First-principles data

[r2SCAN+rVV10] tetragonal SnScBa [P4/nmm]: total spin moment = 0.00 μB per formula unit